crystal & space group & method & result \\
\hline
C6H6In2F2O4 & P-1 & rVV10 & cell volume V (Z = 1) 218.4 Å³ \\
delta-NNb & - & DFT (r2SCAN) & cell volume V (Z = 4) 85.84 Å³ \\
CaIrO6Sr3 & R-3c & DFT (r2SCAN) & cell volume V (hexagonal axes, Z = 6) 941.8 Å³; volume per atom 14.27 Å³ \\
Al3W & C2/m & DFT (r2SCAN) & cell volume V (64 atoms) 961.9 Å³; volume per atom 15.03 Å³ \\
AgC2CuN2O2 & C2/m & SCAN+rVV10 & cell volume V (16 atoms) 216.8 Å³ \\
Cd & Im-3m & PW91 & cell volume V (2 atoms) 46.41 Å³ \\
GaInO4Zn & R3m & MACE-MPA-0+D3(BJ) (machine-learned potential) & cell volume V (hexagonal axes) 251.7 Å³; number of formula units Z 3; volume per atom 11.98 Å³ \\
V2CuSi & P4/mmm & rMS-RPBEl & cell volume V 50.16 Å³; number of formula units Z 1 \\
Li3PS4 & I-42m & SevenNet-0+D3(BJ) (machine-learned potential) & cell volume V (16 atoms) 296.4 Å³; volume per atom 18.52 Å³ \\
CoRhRu6Sc8 & Cmmm & DFT (PBEsol) & cell volume V 502.7 Å³; number of atoms in the cell 32; volume per atom 15.71 Å³ \\
As2AuIn3Te2 & P-4m2 & DFT (r2SCAN) & cell volume V 247.3 Å³; number of atoms in the cell 8 \\
Ge2O7Si2 & C2 & DFT (r2SCAN) & cell volume V 236.1 Å³; number of formula units Z 2 \\